Calculated properties

Compound & Symmetry & Theory & Result \\
\hline
Mg$_{3}$Zn$_{2}$Ga & P4/mmm & r2SCAN & free-carrier plasma energy without interband screening 8.79 eV; minimum Drude plasma frequency over polarization directions 8.63 eV; lowest plasmon energy 12.36 eV; plasmonic quality factor −ε$_{1}$/ε$_{2}$ at 633 nm 3.6; opaque-surface solar absorptance α$_{sol}$ 13 %; daylight transmission at 10 nm thickness 26 % \\
LaCu$_{11}$Al & C2/m & r2SCAN & free-carrier plasma energy without interband screening 4.33 eV; minimum Drude plasma frequency over polarization directions 3.55 eV; lowest plasmon energy 12.37 eV; plasmonic quality factor −ε$_{1}$/ε$_{2}$ at 633 nm 0.88; opaque-surface solar absorptance α$_{sol}$ 30 %; daylight transmission at 10 nm thickness 30 % \\
NiCu$_{2}$Zn$_{5}$ & I4/mmm & r2SCAN & free-carrier plasma energy without interband screening 8.01 eV; minimum Drude plasma frequency over polarization directions 7.61 eV; lowest plasmon energy 13.02 eV; plasmonic quality factor −ε$_{1}$/ε$_{2}$ at 633 nm 0.22; opaque-surface solar absorptance α$_{sol}$ 26 %; daylight transmission at 10 nm thickness 24 % \\
AuSn$_{2}$Sb$_{2}$ & Pbam & r2SCAN+rVV10 & free-carrier plasma energy without interband screening 6.09 eV; minimum Drude plasma frequency over polarization directions 5.06 eV; lowest plasmon energy 14.08 eV; plasmonic quality factor −ε$_{1}$/ε$_{2}$ at 633 nm 0.65; opaque-surface solar absorptance α$_{sol}$ 24 %; daylight transmission at 10 nm thickness 13 % \\
BaPt$_{5}$Ga$_{2}$ & Immm & r2SCAN & free-carrier plasma energy without interband screening 4.18 eV; minimum Drude plasma frequency over polarization directions 3.56 eV; lowest plasmon energy 23.15 eV; opaque-surface solar absorptance α$_{sol}$ 41 %; daylight transmission at 10 nm thickness 17 %; hyperbolic bandwidth 0.00 eV \\
NiAuS$_{2}$ & P6$_{3}$/mmc & r2SCAN & free-carrier plasma energy without interband screening 2.43 eV; minimum Drude plasma frequency over polarization directions 0.81 eV; lowest plasmon energy 19.65 eV; opaque-surface solar absorptance α$_{sol}$ 57 %; daylight transmission at 10 nm thickness 34 %; hyperbolic bandwidth 0.41 eV \\
CuAu$_{6}$Zn$_{8}$ & R$\bar{3}$ & r2SCAN & free-carrier plasma energy without interband screening 6.84 eV; minimum Drude plasma frequency over polarization directions 6.76 eV; plasmonic quality factor −ε$_{1}$/ε$_{2}$ at 633 nm 0.73; opaque-surface solar absorptance α$_{sol}$ 24 %; daylight transmission at 10 nm thickness 28 %; hyperbolic bandwidth 0.00 eV \\
Sc$_{3}$Rh$_{2}$In$_{3}$ & P$\bar{6}$2m & r2SCAN & free-carrier plasma energy without interband screening 4.31 eV; minimum Drude plasma frequency over polarization directions 3.73 eV; lowest plasmon energy 12.50 eV; plasmonic quality factor −ε$_{1}$/ε$_{2}$ at 633 nm 0.28; opaque-surface solar absorptance α$_{sol}$ 37 %; daylight transmission at 10 nm thickness 29 % \\